Calculated properties

Crystal & Symmetry & Theory & Result \\
\hline
Sr$_3$P$_6$O$_6$N$_8$ & P$\bar{3}$, #147 & r²SCAN & axial strain ε$_a$ (%) at a volume strain of 1% 0.25; percent change in lattice parameter c per 1% change in volume 0.49 \\
M-gadolinium orthoniobate & - & r²SCAN & axial strain ε$_a$ (%) at a volume strain of 1% 0.42; per cent change in b-axis length for a unit-cell volume change of 1 per cent 0.45; percent change in lattice parameter c per 1% change in volume 0.33 \\
BaSb$_2$ & P2$_1$/m, #11 & r²SCAN+rVV10 & axial strain ε$_a$ (%) at a volume strain of 1% 0.21; per cent change in b-axis length for a unit-cell volume change of 1 per cent 0.17; percent change in lattice parameter c per 1% change in volume 0.57 \\
1T-SiTe2 & P-3m1 & r²SCAN+rVV10 & axial strain ε$_a$ (%) at a volume strain of 1% 0.12; percent change in lattice parameter c per 1% change in volume 0.76 \\
Cu$_4$Zr$_3$Si$_6$ & I4/mmm, #139 & r²SCAN & axial strain ε$_a$ (%) at a volume strain of 1% 0.30; percent change in lattice parameter c per 1% change in volume 0.40 \\
Ba(BF4)2 & C2/m & r²SCAN & axial strain ε$_a$ (%) at a volume strain of 1% 0.27; per cent change in b-axis length for a unit-cell volume change of 1 per cent 0.25; percent change in lattice parameter c per 1% change in volume 0.62 \\
K$_7$TaS$_6$O$_{24}$ & R$\bar{3}$, #148 & r²SCAN & axial strain ε$_a$ (%) at a volume strain of 1% 0.28; percent change in lattice parameter c per 1% change in volume 0.45 \\
calcite-type vanadium(III) borate & - & r²SCAN+U & axial strain ε$_a$ (%) at a volume strain of 1% 0.23; percent change in lattice parameter c per 1% change in volume 0.54 \\
barium gallate & Cmc2$_1$, #36 & r²SCAN & axial strain ε$_a$ (%) at a volume strain of 1% 0.51; per cent change in b-axis length for a unit-cell volume change of 1 per cent 0.17; percent change in lattice parameter c per 1% change in volume 0.32 \\
WCrO$_4$ & Cmmm, #65 & r²SCAN+U & axial strain ε$_a$ (%) at a volume strain of 1% 0.35; per cent change in b-axis length for a unit-cell volume change of 1 per cent 0.43; percent change in lattice parameter c per 1% change in volume 0.22 \\
Ta$_2$CN & P4/mmm, #123 & r²SCAN & axial strain ε$_a$ (%) at a volume strain of 1% 0.34; percent change in lattice parameter c per 1% change in volume 0.33 \\
IrCa$_3$O$_6$ & R$\bar{3}$, #148 & r²SCAN & axial strain ε$_a$ (%) at a volume strain of 1% 0.28; percent change in lattice parameter c per 1% change in volume 0.43 \\
CdGeAsP & I2$_1$2$_1$2$_1$, #24 & r²SCAN & axial strain ε$_a$ (%) at a volume strain of 1% 0.33; per cent change in b-axis length for a unit-cell volume change of 1 per cent 0.30; percent change in lattice parameter c per 1% change in volume 0.37 \\